Q: What does r2SCAN+rVV10 give for C$_{11}$H$_{9}$N$_{3}$O$_{2}$S (P2$_{1}$)?
A: The m$_{e}$* is 4.60 mₑ.

Q: What does r²SCAN give for CuPdP$_{2}$O$_{7}$ (C2/c)?
A: The m$_{e}$* is 2.20 mₑ.

Task: estimate the r2SCAN+rVV10 result for C$_{20}$H$_{34}$N$_{4}$O$_{8}$ (P$\bar{1}$).
Answer: m$_{e}$* 7.60 mₑ

Q: What does GGA-PBEsol give for HfPb2GeO8 (Cmmm)?
A: The m$_{e}$* is 0.17 mₑ.